1. NiIrSn (P6_3/mmc): r2SCAN volume of the conventional unit cell (Z = 2) 88.02 Å³
2. Ca2Ni4Ga3Sn (P-4m2): r2SCAN volume of the conventional unit cell (Z = 1) 172.1 Å³, volume per atom 17.21 Å³
3. NaBaP3O9 (P2_12_12_1): r2SCANh volume of the conventional unit cell (Z = 4) 785.7 Å³
4. Be2Zn3STe4 (R3m): PBEsol volume of the conventional unit cell (hexagonal axes) 719.6 Å³, number of formula units Z 3
5. W2Mo2SSe7 (Pm): PET-OMat-S+D3(BJ) (machine-learned potential) volume of the conventional unit cell 235.1 Å³, number of formula units Z 1
6. Ba2ZrTe4 (I4/mmm): PET-OMat-S (machine-learned potential) volume of the conventional unit cell (14 atoms) 553.0 Å³, volume per atom 39.50 Å³
7. RbBrF2 (P6_3/mmc): LDA volume of the conventional unit cell (8 atoms) 195.7 Å³
8. GdSbO4 (P2/c): PBEsol volume of the conventional unit cell (12 atoms) 153.4 Å³
9. HfNiSi (F-43m): PBEsol volume of the conventional unit cell 187.2 Å³, number of atoms in the cell 12
10. LuMg2S3 (P-3m1): r2SCAN+rVV10 volume of the conventional unit cell (6 atoms) 108.2 Å³, volume per atom 18.04 Å³
11. Ba2Sr3Ta2Nb2O15 (P3m1): SevenNet-l3i5+D3(BJ) (machine-learned potential) volume of the conventional unit cell (Z = 1) 335.2 Å³
12. In2Al2N3As (Pm): PBEsol volume of the conventional unit cell (Z = 1) 121.8 Å³, volume per atom 15.22 Å³
13. Bi3SbS4Br4 (P1): rVV10 volume of the conventional unit cell 341.8 Å³, number of atoms in the cell 12
14. BaSrTi2O6 (Amm2): r2SCAN volume of the conventional unit cell (20 atoms) 251.8 Å³, volume per atom 12.59 Å³
15. Mg3Al2P4 (C2/c): r2SCAN volume of the conventional unit cell 713.1 Å³, number of atoms in the cell 36
16. MgMnCu4Ga2 (P4/mmm): r2SCAN volume of the conventional unit cell (Z = 1) 107.0 Å³